First-principles data

Within DFT-r2SCAN, cubic MgZrRhAl intermetallic (space group F-43m) (calculated at 300 K) is found to have a κ_ph of 7.6 W m-1 K-1, a k_L (no isotope scattering) of 7.7 W m-1 K-1, a lattice thermal conductivity of a polycrystal with 100 nm grains of 5.4 W m-1 K-1, a phononic thermal diffusivity of 3.4 mm²/s, a C_V/V of 2.26 MJ/(m³ K) and an anharmonic phonon linewidth as a percentage of phonon frequency (weighted by heat capacity) of 1.0.
monoclinic AuSb5 (gold antimonide) (space group C2/m) was studied in r²SCAN+rVV10, where its Fermi-level density of states g(E_F) in the presence of SOC equals 0.44 per eV per atom.
trigonal Sr3Ta2VO9 (strontium tantalum vanadium oxide) (space group P-3m1) was studied in r²SCAN+U, where its volume equals 12.9 Å³/atom.
A carbon atom occupying an oxygen lattice site adjacent to a tungsten atom occupying a hafnium lattice site (C_O–W_Hf) in monoclinic HfO2 was studied in DFT-HSE06 (remark: C_O–W_Hf(+5) has rearranged away from the named sites; C_O–W_Hf can rearrange into a lower defect), where its metastable (6+/5+) level relative to the valence band maximum equals 1.28 eV and its metastable (6+/5+) level's depth below the conduction band minimum equals 4.40 eV.
orthorhombic Cs2Pd2CoS4 (cesium palladium cobalt sulfide) (space group Fmmm) was studied in r²SCAN+rVV10, where its electron effective mass m* equals 0.92 m₀.
I-42d CdSnP2(110) on R-3c AlF3(10-14) was studied in r²SCAN+rVV10 with HSE06 band edges, where its valence band discontinuity ΔE_v (positive if higher in CdSnP2) equals 6.28 eV and its conduction band discontinuity ΔE_c (positive if higher in CdSnP2) equals -3.26 eV.
Y4Si3S12 (space group P21/c) was studied in DFT-r2SCAN, where its computed smallest direct gap equals 2.75 eV. When Y4Si3S12 (trigonal, R3c) is measured, the band gap is 2.5 eV.
Within DFT-PBEsol, orthorhombic Hf5MoCu2 intermetallic (space group Fmmm) is found to have a D_calc of 12.97 g/cm3 and an average distance d_avg from Mo to the 14 nearest atoms of 3.070 angstrom.
wolframite-type NiMoO4 ((001) plane strained biaxially by -2%) was studied in DFT-HSE06 (remark: not the ground state), where its minimum optical phonon frequency ω_min at the Γ point (imaginary modes negative) equals 102.0 cm-1.
Within DFT-r2SCAN, orthorhombic Sr3InGaSn2 intermetallic (space group Imm2) is found to have an elastic constant C11 of 89.6 GPa, an elastic constant C12 of 16.5 GPa, an elastic constant C13 of 21.4 GPa, an elastic constant C22 of 63.8 GPa, an elastic constant C23 of 17.2 GPa and an elastic constant C33 of 82.4 GPa.
orthorhombic CaO3 (calcium oxide) (space group Aea2) was studied in DFT-PBEsol (remark: without LO-TO splitting), where its highest optical phonon frequency at Γ equals 917 cm-1.
Within DFT-r2SCAN, tetragonal SmNi2As2 (samarium nickel arsenide) (space group I4/mmm) is found to have an unscreened intraband plasma energy of 4.43 eV, a lowest principal unscreened plasma frequency of 4.17 eV, a lowest plasmon excitation energy of 17.37 eV, a plasmonic quality factor −ε_1/ε_2 at 633 nm of 0.07, a solar energy absorption of an opaque layer of 45 % and a luminous transmittance of a 10 nm thick film of 33 %.
Within r²SCAN+rVV10, monoclinic La6P3SeS2 (space group C2/m) is found to have a bandwidth of hyperbolic dispersion of 0.00 eV and an average interband ε₂ between 800 and 2500 nm of 1.1.
Within r²SCAN shifted to the HSE06 gap, rhombohedral TiVS3 (titanium vanadium sulfide) (space group R-3) is found to have a refractive index for 589 nm light polarised normal to the c axis of 2.76 and a RI at 589 nm (along c) of 3.42.
Within r²SCAN+U, monoclinic Fe3O2F4 (space group C2/m) is found to have a hull distance of 40 meV atom⁻¹ and a D_calc of 4.47 g/cm3.
tetragonal ordered PdIn0.5Ga0.5 (space group P4/mmm) was studied in DFT-r2SCAN, where its EFG tensor eigenvalue V_zz for Pd equals 0.36 ×10²¹ V/m², its electric field gradient asymmetry η at the palladium nucleus equals 0.00, its magnitude of the Pd quadrupole coupling constant equals 5.79 MHz, its Pd NQR frequency ν_NQR (highest line) equals 1.74 MHz, its EFG tensor eigenvalue V_zz for In equals -3.48 ×10²¹ V/m² and its electric field gradient asymmetry η at the indium nucleus equals 0.00.